Simulation summary

Ca3 Pd2 Zn1 (Pnma) by DFT (r2SCAN) => energy above hull (E_hull) 33 meV per atom, cohesive energy 3.22 eV atom⁻¹, total DOS at the Fermi energy 0.46 per eV per atom, bare Sommerfeld coefficient 6.42 mJ/(mol K²), density 4.51 g/cm^3
Ag7 Sn1 (Fm-3m) by DFT (r2SCAN) => energy above hull (E_hull) 12 meV per atom, cohesive energy 2.91 eV atom⁻¹, total DOS at the Fermi energy 0.21 per eV per atom, bare Sommerfeld coefficient 3.92 mJ/(mol K²), density 10.09 g/cm^3, formation energy with SOC 0.013 eV atom⁻¹
O16 Pd1 Rh3 Sr8 (I-4) by DFT (r2SCAN) => energy above hull (E_hull) 6 meV per atom, cohesive energy 5.04 eV atom⁻¹, total DOS at the Fermi energy 0.20 per eV per atom, bare Sommerfeld coefficient 13.2 mJ/(mol K²), density 5.91 g/cm^3
Al8 Fe4 Y1 (I4/mmm) by DFT (r2SCAN) => energy above hull (E_hull) 0.0 meV per atom, cohesive energy 4.34 eV atom⁻¹, total DOS at the Fermi energy 0.48 per eV per atom, bare Sommerfeld coefficient 14.7 mJ/(mol K²), density 4.62 g/cm^3
Al1 Pd6 Sc2 (R-3m) by DFT (r2SCAN) => energy above hull (E_hull) 142 meV per atom, cohesive energy 4.81 eV atom⁻¹, total DOS at the Fermi energy 0.33 per eV per atom, bare Sommerfeld coefficient 6.93 mJ/(mol K²), density 8.35 g/cm^3
terbium disulfide (TbS2) (P4/nmm) by DFT (r2SCAN) => energy above hull (E_hull) 73 meV per atom, total DOS at the Fermi energy 0.13 per eV per atom, bare Sommerfeld coefficient 0.93 mJ/(mol K²), density 6.21 g/cm^3
PtTi2Se6 (C2/m) by r²SCAN+rVV10 => energy above hull (E_hull) 48 meV per atom, cohesive energy 4.54 eV atom⁻¹, total DOS at the Fermi energy 0.05 per eV per atom, bare Sommerfeld coefficient 1.08 mJ/(mol K²), density 6.23 g/cm^3, formation energy with SOC -0.965 eV atom⁻¹
Al1 Ti1 Zr1 (Cmcm) by DFT (r2SCAN) => energy above hull (E_hull) 43 meV per atom, cohesive energy 5.01 eV atom⁻¹, total DOS at the Fermi energy 0.61 per eV per atom, bare Sommerfeld coefficient 4.29 mJ/(mol K²), density 4.93 g/cm^3
Ti1 Zr1 (Pmma) by DFT (r2SCAN) => energy above hull (E_hull) 51 meV per atom, cohesive energy 5.14 eV atom⁻¹, total DOS at the Fermi energy 0.90 per eV per atom, bare Sommerfeld coefficient 4.26 mJ/(mol K²), density 5.67 g/cm^3
CuBe (Pm-3m) by DFT (r2SCAN) => energy above hull (E_hull) 0.0 meV per atom, cohesive energy 3.96 eV atom⁻¹, total DOS at the Fermi energy 0.23 per eV per atom, bare Sommerfeld coefficient 1.10 mJ/(mol K²), density 6.31 g/cm^3
P3 V5 (P6₃/mcm) by DFT (r2SCAN) => energy above hull (E_hull) 63 meV per atom, cohesive energy 5.04 eV atom⁻¹, total DOS at the Fermi energy 0.78 per eV per atom, bare Sommerfeld coefficient 14.72 mJ/(mol K²), density 5.81 g/cm^3
Fe5 Si1 (Cmmm) by DFT (r2SCAN) => energy above hull (E_hull) 35 meV per atom, cohesive energy 4.79 eV atom⁻¹, total DOS at the Fermi energy 0.63 per eV per atom, bare Sommerfeld coefficient 8.94 mJ/(mol K²), density 7.36 g/cm^3